DFT results

1. copper carbide (Cu3C) (P6322, #182): DFT (LDA) unit cell volume 83.13 Å³, number of atoms in the cell 8, volume per atom 10.39 Å³
2. intermetallic HfPtSn (F-43m, #216): DFT (LDA) unit cell volume (12 atoms) 245.5 Å³, volume per atom 20.46 Å³
3. radium aluminum americium oxide (Ra2AlAmO5) (P21, #4): DFT (r2SCAN) volume of the unit cell 312.1 Å³, number of atoms in the cell 18
4. AlGeTaO6 (P42nm, #102): r2SCAN+rVV10 unit cell volume (18 atoms) 178.2 Å³, volume per atom 9.900 Å³
5. Ti2Rh2Co2ZnAl (P4mm, #99): DFT (PBEsol) unit-cell volume 102.2 Å³, number of atoms in the cell 8
6. rhenium cobalt silicide (ReCo2Si7) (Cmcm, #63): DFT (PBE) unit cell volume 540.8 Å³, number of formula units Z 4
7. CdZn3Se2Te2 (Pm, #6): DFT (PBEsol) conventional cell volume 211.1 Å³, number of formula units Z 1, volume per atom 26.38 Å³
8. platinum palladium germanide (PtPdGe4) (P4/mmm, #123): DFT (r2SCAN) unit cell volume (6 atoms) 108.9 Å³
9. lutetium bismuth oxide (LuBiO4) (P2/c, #13): DFT (PBEsol) unit-cell volume 150.7 Å³, number of formula units Z 2, volume per atom 12.56 Å³
10. β-Li3PO4 (Pmn21): DFT (r2SCAN) volume of the conventional unit cell (16 atoms) 153.3 Å³
11. intermetallic IrCoCuAl (F-43m, #216): PET-OMat-S (machine-learned potential) volume of the conventional unit cell 202.4 Å³, number of atoms in the cell 16
12. Cr3O2F4 (P41212, #92): r2SCAN+rVV10 conventional cell volume 395.6 Å³, number of atoms in the cell 36, volume per atom 10.99 Å³
13. calcium magnesium telluride (Ca5MgTe6) (P31m, #157): PET-OMAD-S (machine-learned potential) (remark: doubtful) unit cell volume 448.0 Å³, number of atoms in the cell 12
14. wolframite InTaO4 (P2/c): AM05 unit-cell volume 146.7 Å³, number of formula units Z 2, volume per atom 12.23 Å³
15. In2NP (R3m, #160): SevenNet-l3i5 (machine-learned potential) cell volume (hexagonal axes) 246.5 Å³, number of atoms in the cell 12
16. niobium cobalt silicide (Nb2Co3Si) (P63/mmc, #194): MACE-MPA-0 (machine-learned potential) volume of the conventional unit cell (Z = 2) 153.3 Å³, volume per atom 12.77 Å³